First-principles data

* Al2 Co4 Mg1 Mn1 (Pmmm): GGA-PBEsol formation energy -0.25 eV atom⁻¹
* MgRhAs (P-62m): r²SCAN (remark: metallic, and in good metals electrons carry most of the heat) K/G 3.17, speed of sound (longitudinal) 5.18 km s⁻¹, sound velocity vT (shear mode) 2.44 km s⁻¹, average sound speed v_avg 2.74 km s⁻¹, Debye temperature θD 324 K, κ_min 0.88 W/m·K
* Bi1 P1 Tl2 (I-42d): r²SCAN density 7.982 g/cm^3, average nearest-neighbor distance ⟨dNN⟩ 2.728 angstrom, cell parameter a 6.506 angstrom, lattice parameter c 12.75 angstrom, mean distance d_avg of the 4 nearest atoms from the Tl site 2.808 angstrom
* AgMgPS4 (Pna21): r2SCAN+rVV10 formation energy -0.64 eV atom⁻¹
* Ni2CuAl2 (R3m), (11-20) surface, 8.0 Å film: r²SCAN density of states within about 0.2 eV of the Fermi energy 0.536 states/eV per atom
* Nb2Pt (I4/mcm): HSE12 lowest optical phonon frequency at Γ (imaginary shown as negative) 103.1 1/cm
* Pb2Fe2OS2F2 (I4/mmm), on the lattice of Ba2Fe2OS2F2: optB88-vdW theoretical band gap Eg 0.00 eV
* interface of Ba₀.₅Sr₀.₅Hf₀.₅Sn₀.₅O₃ with strontium zirconate, strained to SrZrO₃ (001): a dielectric-dependent hybrid with spin–orbit coupling hole barrier from the first layer into the second layer -0.065 eV, theoretical band gap of the first layer 6.615 eV, theoretical band gap of the second layer 5.925 eV
* dolomite-type MgSn(BO₃)₂, conduction electrons: HSE06 with spin–orbit coupling 300 K Seebeck coefficient when doped to 1e+18 carriers per cubic centimeter -454 uV/K, 300 K Seebeck coefficient when doped to 1e+19 carriers per cubic centimeter -260 uV/K, 300 K Seebeck coefficient when doped to 1e+20 carriers per cubic centimeter -98 uV/K, 300 K Seebeck coefficient when doped to 1e+21 carriers per cubic centimeter -29 uV/K
* In4As3Se (I-42m): r2SCAN+rVV10 principal EFG component Vzz at the In site 10.4 ×10²¹ V/m², η of the EFG at In 0.04, magnitude of CQ(In) 194 MHz, highest zero-field quadrupole resonance frequency of the In nuclei 32.4 MHz
* La1 Li2 Te4 Y1 (P2/m): r²SCAN lowest optical phonon frequency at Γ (imaginary shown as negative) 45.75 1/cm, mean electronic dielectric constant ε∞ 7.250, zero-frequency electronic refractive index (directional average) 2.693
* Pb₂NiWO₆ (lead nickel tungstate) (Fm-3m): r2SCAN+U principal EFG component Vzz at the Pb site 0.00 ×10²¹ V/m², principal EFG component Vzz at the Ni site 0.006 ×10²¹ V/m², η of the EFG at Ni 0.00, magnitude of CQ(Ni) 0.025 MHz, highest zero-field quadrupole resonance frequency of the Ni nuclei 0.013 MHz, principal EFG component Vzz at the W site -0.105 ×10²¹ V/m²
* Cu2 La1 Si2 (I4/mmm): r²SCAN real permittivity ε′ at 633 nm 2.1, absorptive part ε2 of the complex permittivity for 633 nm light 17
* Cs₂LiCmI₆ (Fm-3m): r2SCAN+rVV10 bandgap calculated with spin–orbit coupling (SOC) 2.38 eV
* In1 Mg2 Pd3 (P-3m1): GGA-PBEsol density of states within about 0.4 eV of the Fermi energy 0.384 states/eV per atom, highest Gamma-point phonon wavenumber of the calculated cell 268.9 1/cm, ΔH_mix relative to PdIn (Pm-3m) and PdMg (Pm-3m) -43.84 meV per atom
* ZnTe (zinc telluride) (F-43m), hydrogen–phosphorus defect pair (Hᵢ–P_{Te}): HSE E_bind for Fermi energy at the valence band edge (energy cost of separating the pair) 1.32 eV, E_bind for Fermi energy at mid-gap (energy cost of separating the pair) 1.32 eV, E_bind for Fermi energy at the conduction band edge (energy cost of separating the pair) -0.28 eV, E_bind for neutral defects (energy cost of separating the pair) 2.92 eV
* K3Tl(TeO3)2 (P-3): HSE theoretical band gap Eg 3.97 eV
* Nb7Ge3 (P21/m): r²SCAN atomic volume 17.2 Å³/atom
* Hg3 Pb1 S4 (P-43m): MS1 (remark: doubtful: the cell and its end members may not have kept one structure) ΔH_mix relative to HgS (F-43m) and PbS (F-43m) 20.12 meV per atom
* Al1 Ga5 P6 (Pmm2), neutral aluminum antisite on the phosphorus site (site 2 of 4), 24-atom cell: r²SCAN average nearest-neighbor outward relaxation at the defect site 0.105 angstrom, maximum host-atom displacement 0.116 angstrom
* Na1 Sb2 Te4(0001) surface (R-3m): r2SCAN+rVV10 E_surf 0.17 J/m^2
* Ca2 Mg1 Si2 (P4/mbm): r²SCAN ρλ product along the least favorable axis 31.6 ×10⁻¹⁶ Ω m², degree of transport spin polarisation 10 %
* Cd1 Li2 Se2 Si1 Te2 (C2): PET-OMAD-S (machine-learned potential) atomic volume 26.3 Å³/atom
* Nd2Ta2O7Cl2 (C2/m): GW (G₀W₀@r2SCAN) (remark: 4f levels left out) theoretical band gap Eg 5.08 eV
* MgNiW2O8 (P1): r2SCAN+U elastic stiffness C11 243 GPa, elastic stiffness C12 90.2 GPa, elastic stiffness C13 76.2 GPa, elastic stiffness C22 233 GPa, elastic stiffness C23 98.9 GPa, elastic stiffness C33 185 GPa
* C₇H₆FNS (P-1): r2SCAN+rVV10 mh at 6° to [100] 0.95 m_0, hole mass mh at 6° off the b-axis 2.1 m_0
* K5La4Si4O16F (I-4): PBEsol, at the ground state's structure Ce(III) 5d level depth below EC (est.) 0.67 eV
* Ta2MoN3 (R32): HSE12s lowest optical phonon frequency at Γ (imaginary shown as negative) 185.9 1/cm
* amorphous arsenic-antimony-tellurium (8 at.% As, 8 at.% Sb and 84 at.% Te): r2SCAN with HSE06's shift (remark: a learned potential made the glass) real part of the refractive index at 1550 nm 4.951
* Al4 As3 In1 N2 (R3m), on the lattice of InAl4N2P3: GGA-PBEsol average nearest-neighbor distance ⟨dNN⟩ 2.102 angstrom, mean distance d_avg of the 4 nearest atoms from the As site 2.348 angstrom
* Ag1 Cs2 S8 U3 (Cm): r2SCAN+rVV10 formation energy -1.52 eV atom⁻¹
* Ca1 Pd1 Pt1 Y1 (Amm2): r²SCAN shear modulus G 30.1 GPa, modulus of elasticity 80.1 GPa, Poisson's ratio ν 0.33, density 7.94 g/cm^3, incompressibility K 77.9 GPa, elastic anisotropy index Aᵁ 0.62